Compound	Symmetry	Theory	Remark	Result
GaAl3AsPSb2	Cm, monoclinic	TM	-	cell volume 397.8 Å³; number of atoms in the cell 16
W3Ag2Ni	P4/mmm, tetragonal	PET-OMat-S (machine-learned potential)	-	cell volume (6 atoms) 92.83 Å³; volume per atom 15.47 Å³
Fe2Rh3Ge3	Pbam	DFT-PBE	-	cell volume (16 atoms) 219.4 Å³; volume per atom 13.71 Å³
BeCl2 (beryllium chloride)	I-42d, tetragonal	r2SCAN+rVV10	-	cell volume (12 atoms) 239.8 Å³
CaLaPd2As2	P-3m1, trigonal	optB88-vdW	-	cell volume 133.5 Å³; number of formula units Z 1
HgTe (mercury telluride)	P3_221, trigonal	DFT (LDA)	doubtful: it relaxed to a cell whose proportions differ from the given one's by over 8%	cell volume 159.7 Å³; number of formula units Z 3; volume per atom 26.61 Å³
BaSrTi2O6 (BST50)	P4/mmm, tetragonal	DFT-PBEsol	-	cell volume (10 atoms) 122.4 Å³
MnO(OH)2 (manganese(IV) oxyhydroxide)	C2/m, monoclinic	r2SCAN+U	-	cell volume 202.3 Å³; number of formula units Z 4; volume per atom 8.430 Å³
VS2 (vanadium disulfide)	P6_3mc, hexagonal	rVV10	not the ground state; doubtful	cell volume 106.4 Å³; number of atoms in the cell 6
MgPb3SeTe3	R3m, rhombohedral	PET-MAD-S 1.6 (machine-learned potential)	-	cell volume (hexagonal axes, Z = 3) 974.6 Å³
TiO2-II	Pbcn	DFT-PBEsol	-	cell volume 121.8 Å³; number of atoms in the cell 12; volume per atom 10.15 Å³
Ta5WMo6	Immm, orthorhombic	EAM (force field)	-	cell volume (24 atoms) 397.7 Å³; volume per atom 16.57 Å³
LaZn4In	Cmmm, orthorhombic	HSE03	-	cell volume 239.8 Å³; number of atoms in the cell 12
BaCa2Bi3	P4/mmm, tetragonal	rev-vdW-DF2	-	cell volume (6 atoms) 195.6 Å³
MnPd2Cu	Fm-3m, cubic	DFT-r2SCAN	-	cell volume (Z = 4) 224.6 Å³; volume per atom 14.04 Å³
Rh2Bi	Fm-3m	MACE-MPA-0 (machine-learned potential)	-	cell volume 237.9 Å³; number of formula units Z 4